At the r2SCAN level, Au3AgCaP2 (space group Amm2) shows a cell volume V (Z = 4) of 531.9 Å³. According to r2SCAN, Zr3Nb3C4 (space group P3m1) has a cell volume V (Z = 1) of 145.6 Å³ and a volume per atom of 14.56 Å³. At the r2SCAN+rVV10 level, GeH4 (space group P42/mcm) shows a cell volume V of 74.60 Å³ and a number of atoms in the cell of 10. At the rev-vdW-DF2 level, hafnium disulfide (space group P-6m2) shows a cell volume V (Z = 3) of 202.6 Å³. At the r2SCAN level, InTa36Si17C18 (space group P-6m2) shows a cell volume V of 992.2 Å³ and a number of formula units Z of 1. According to PET-OMAD-S+D3(BJ) (machine-learned potential), BiSbTe3 (space group R3m) has a cell volume V (hexagonal axes, Z = 3) of 458.3 Å³. At the HSE06 level, In2MgSr (space group Fm-3m) shows a cell volume V (Z = 4) of 444.3 Å³. At the PET-OMAD-S (machine-learned potential) level, LuLiO2 (space group I41/amd) (remark: doubtful: it relaxed to a cell whose proportions differ from the given one's by over 8%) shows a cell volume V of 175.9 Å³ and a number of atoms in the cell of 16. According to r2SCAN+rVV10, AlGaN2 (space group Pmc21) has a cell volume V (8 atoms) of 86.64 Å³ and a volume per atom of 10.83 Å³. According to r2SCAN, GaCu2AuHf4 (space group R-3m) has a cell volume V (hexagonal axes, 24 atoms) of 426.3 Å³. At the rev-vdW-DF2 level, Nb5Se2 (space group I4/mmm) shows a cell volume V of 262.8 Å³ and a number of atoms in the cell of 14. According to WC, Sn2Cu3Ni3 (space group Pm) has a cell volume V of 106.1 Å³ and a number of formula units Z of 1. At the PBE level, spinel manganese thiochromite (space group Fd-3m) (remark: not the ground state) shows a cell volume V of 1037 Å³ and a number of formula units Z of 8. At the MACE-MPA-0 (machine-learned potential) level, InAuZr4 (space group P2/m) shows a cell volume V of 131.2 Å³, a number of formula units Z of 1 and a volume per atom of 21.86 Å³. At the PBEsol level, Ca2La2Al3GaSi4 (space group Cm) shows a cell volume V of 523.0 Å³ and a number of atoms in the cell of 24. According to r2SCAN, Bi2LiKO6 (space group R32) has a cell volume V (hexagonal axes) of 410.3 Å³ and a number of formula units Z of 3.